DFT results

- Y4ZnC2Bi (space group P-6m2, no. 187): DFT (r2SCAN) bulk modulus 77 GPa
- Pd2PtSn (space group P4/mmm): hybrid DFT (HSE06) volume 16 Å³/atom
- LuRh3C (space group Pm-3m): DFT (r2SCAN) mean Bader basin volume (Lu) 12.9 Å³, mean Bader basin volume (Rh) 16.5 Å³, mean Bader basin volume (C) 7.5 Å³
- Sr2MgAg3 (space group Cm, no. 8): DFT (r2SCAN) mean Bader basin volume (Sr) 21.6 Å³, mean Bader basin volume (Mg) 13.6 Å³, mean Bader basin volume (Ag) 34.4 Å³
- TiWCr (space group I4mm): DFT (r2SCAN) nearest neighbours (W–Cr) 2.55 Å, nearest neighbours (Ti–Cr) 2.67 Å
- BiIn2SbO8 (space group Cmmm, no. 65): DFT (r2SCAN) strongest infrared line 411 cm-1, strongest infrared line's intensity 3273 km/mol, total infrared intensity 8729 km/mol, highest polar longitudinal frequency 738 cm-1
- SrAgSCl (space group R-3m, no. 166): r2SCAN+rVV10 nearest neighbours (Ag–S) 2.64 Å, nearest neighbours (Sr–Cl) 2.87 Å
- CaFe2O4 (calcium ferrite) (space group I41/amd, no. 141): r2SCAN+U shifted to the HSE06 gap onset of direct absorption at 1 per μm 3.48 eV, calculated onset above band gap 0.05 eV, onset of direct absorption at 10 per μm 3.59 eV, direct absorption at 589 nm 0.00 per μm, efficiency of an ideal solar cell 0.5 μm thick by direct absorption 1.4 %